DFT results

| formula | case | theory | remark | result |
|---|---|---|---|---|
| a-Sc–O (40 at.% Sc and 60 at.% O) | H incorporated on the O site (H<sub>O</sub>) | HSE06 | this method missed its lab check; a learned potential made the glass | standard deviation over sites of the vertical charge transition level above the VBM, charge 0 to +1 0.16 eV; standard deviation over sites of the vertical charge transition level above the VBM, charge -1 to 0 0.20 eV |
| a-Ga–O (40 at.% Ga and 60 at.% O) | Fe incorporated on the Ga site (Fe<sub>Ga</sub>) | HSE06 | this method missed its lab check; a learned potential made the glass | standard deviation over sites of the vertical charge transition level above the VBM, charge +1 to 0 0.50 eV; standard deviation over sites of the vertical charge transition level above the VBM, charge -1 to 0 0.15 eV |
| amorphous silicon-nitrogen (42.9 at.% Si and 57.1 at.% N) | Li incorporated on the Si site (Li<sub>Si</sub>) | HSE06 | this method missed its lab check in oxides; a learned potential made the glass | standard deviation over sites of the vertical charge transition level above the VBM, charge -2 to -3 0.49 eV; standard deviation over sites of the vertical charge transition level above the VBM, charge -3 to -2 0.85 eV |
| a-Si–N–O (40 at.% Si, 40 at.% N and 20 at.% O) | Cu interstitial defect (Cu<sub>i</sub>) | HSE06 | this method missed its lab check in oxides; a learned potential made the glass | standard deviation over sites of the vertical charge transition level above the VBM, charge +2 to +1 0.23 eV; standard deviation over sites of the vertical charge transition level above the VBM, charge 0 to +1 0.64 eV; standard deviation over sites of the vertical charge transition level above the VBM, charge 0 to -1 0.49 eV; standard deviation over sites of the vertical charge transition level above the VBM, charge -1 to 0 0.79 eV |
| a-Y–O (40 at.% Y and 60 at.% O) | B interstitial defect (B<sub>i</sub>) | HSE06 | this method missed its lab check; a learned potential made the glass; only 3 of 6 sites gave a value | standard deviation over sites of the vertical charge transition level above the VBM, charge +2 to +3 0.57 eV |
| amorphous Ta2O5 | Cu on Ta's site | HSE06 | this method missed its lab check; a learned potential made the glass | standard deviation over sites of the vertical charge transition level above the VBM, charge -1 to -2 0.24 eV; standard deviation over sites of the vertical charge transition level above the VBM, charge -2 to -3 0.34 eV; standard deviation over sites of the vertical charge transition level above the VBM, charge -3 to -2 0.23 eV; standard deviation over sites of the vertical charge transition level above the VBM, charge -4 to -3 0.61 eV |
| amorphous HfAl2O5 | Cd on Hf's site | HSE06 | this method missed its lab check; a learned potential made the glass | standard deviation over sites of the vertical charge transition level above the VBM, charge -1 to -2 0.38 eV |
| a-Hf–O (33.3 at.% Hf and 66.7 at.% O) | Al incorporated on the Hf site (Al<sub>Hf</sub>) | HSE06 | this method missed its lab check; a learned potential made the glass; only 3 of 6 sites gave a value | standard deviation over sites of the vertical charge transition level above the VBM, charge 0 to -1 0.48 eV |